First-principles data

Task: estimate the DFT-r2SCAN result for a (001)-oriented NiCoSi₄ surface [#123] (top layer 2 Si, then Co).
Answer: work function Φ 4.82 eV

Task: estimate the DFT-r2SCAN result for Am₂SrK₃O₆ [#12].
Answer: calculated band gap in the presence of spin-orbit coupling 0.00 eV

Task: estimate the r²SCAN+D3(BJ) result for Si₂Sb₂TeSe₅ [#1] (pressure: 2 GPa).
Answer: softest optical mode frequency at q = 0 (negative if unstable) 42.69 cm⁻¹

Task: estimate the r²SCAN+rVV10 result for a dilute Zr dopant in BiPdSr [#62] (remark: it replaces Sr).
Answer: solution energy referenced to the solute chemical potential at saturation 1.41 eV and relaxation volume ΔV_rel -8.5 Å³ per solute atom

Task: estimate the SevenNet-0 (machine-learned potential) result for Al₂Co₅ [#166].
Answer: softest optical mode frequency at q = 0 (negative if unstable) 133.7 cm⁻¹

Task: estimate the DFT-r2SCAN result for TaCa₄N₄ [#2] (300 K).
Answer: third-order anharmonic force in classically sampled thermal configurations as a percent of the harmonic force 15, percentage contribution of four-phonon processes to the scattering of heat-carrying phonons 4 and tunnelling contribution as a percentage of thermal conductivity 7

Task: estimate the DFT-HSE06 result for Ca3MgCuAg [I4/mmm].
Answer: heat of formation -0.10 eV per atom

Q: What does r²SCAN+rVV10 give for monolayer ZrS2 on 1T-TaS2?
A: The unrelaxed work of adhesion is 0.259 J m⁻², the interlayer distance is 3.23 Å, the WF of the contact is 5.19 eV and the vacuum level with the sheet relative to that without it is 0.185 eV.